First-principles data

- Rb$_2$PbTh$_2$Te$_6$ in C2/m: r2SCAN+rVV10 energy separation ΔE to the next valence band 0.12 eV
- Na$_2$YScO$_4$ in P2/m: r2SCAN energy separation ΔE to the next valence band 0.00 eV
- C$_{12}$H$_{28}$BrN in I$\bar{4}$: r2SCAN+rVV10 energy separation ΔE to the next valence band 0.00 eV
- Cs2Zn2O3 in C2/m: r2SCAN energy separation ΔE to the next valence band 0.00 eV
- Rb2ScInBr6 in R-3: r2SCAN+rVV10 energy separation ΔE to the next valence band 1.31 eV
- Ac$_2$SeF$_4$ in R$\bar{3}$m: r2SCAN energy separation ΔE to the next valence band 0.00 eV
- Cs$_2$H$_6$TeO$_6$Cl$_2$ in P2$_1$/c: r2SCAN energy separation ΔE to the next valence band 0.00 eV
- BaZnSe2 in Pnma: r2SCAN+rVV10 energy separation ΔE to the next valence band 0.00 eV
- CsKPbO3 in Cmcm: r2SCAN energy separation ΔE to the next valence band 0.01 eV
- Cs$_2$PrNpO$_6$ in Fm$\bar{3}$m: r2SCAN energy separation ΔE to the next valence band 0.00 eV
- RbKGa$_3$ in I4/mmm: r2SCAN energy separation ΔE to the next valence band 0.28 eV
- monoclinic praseodymium titanate: r2SCAN energy separation ΔE to the next valence band 0.01 eV
- BaCaMgAsP in Cmc21: r2SCAN+rVV10 energy separation ΔE to the next valence band 0.20 eV
- Hg$_2$SeO$_2$F$_2$ in P2/c: r2SCAN+rVV10 energy separation ΔE to the next valence band 0.14 eV
- CsSrAsBr$_6$ in P312: r2SCAN+rVV10 energy separation ΔE to the next valence band 0.38 eV
- C$_{16}$H$_{18}$RuS$_2$ in P$\bar{1}$: r2SCAN+rVV10 energy separation ΔE to the next valence band 0.17 eV
- NaPbF3 in R3c: r2SCAN energy separation ΔE to the next valence band 0.11 eV
- Li2AcInS4 in I-42m: r2SCAN energy separation ΔE to the next valence band 0.55 eV
- Na$_2$LiP in P6$_3$/mmc: r2SCAN energy separation ΔE to the next valence band 0.00 eV
- Rb$_3$InBr$_6$ in P2$_1$/c: r2SCAN+rVV10 energy separation ΔE to the next valence band 0.00 eV
- Na$_2$BaTiSe$_4$ in I$\bar{4}$2m: r2SCAN+rVV10 energy separation ΔE to the next valence band 0.25 eV
- CsRbUO$_4$ in I4mm: r2SCAN energy separation ΔE to the next valence band 0.26 eV
- weissbergite (thallium antimony sulfide) in P$\bar{1}$: r2SCAN+rVV10 energy separation ΔE to the next valence band 0.22 eV
- Rb2MgHF3 in Immm: r2SCAN energy separation ΔE to the next valence band 2.65 eV
- C22H42Si2 in P-1: r2SCAN+rVV10 energy separation ΔE to the next valence band 0.07 eV
- Ba2CeCu2Se5 in C2/m: r2SCAN+rVV10 energy separation ΔE to the next valence band 0.00 eV
- C$_9$H$_8$N$_2$O in P$\bar{1}$: r2SCAN+rVV10 energy separation ΔE to the next valence band 0.04 eV
- TlAgCu$_2$Br$_4$ in I222: r2SCAN+rVV10 energy separation ΔE to the next valence band 0.60 eV
- C$_{11}$H$_{13}$NO in P2$_1$: r2SCAN+rVV10 energy separation ΔE to the next valence band 0.00 eV
- C$_{12}$H$_{32}$Cl$_2$MgN$_4$O$_6$ in P$\bar{1}$: r2SCAN+rVV10 energy separation ΔE to the next valence band 0.02 eV
- SrBiSe$_2$F in P4/nmm: r2SCAN+rVV10 energy separation ΔE to the next valence band 0.00 eV
- benitoite-type KCdP$_3$O$_9$: r2SCAN energy separation ΔE to the next valence band 0.04 eV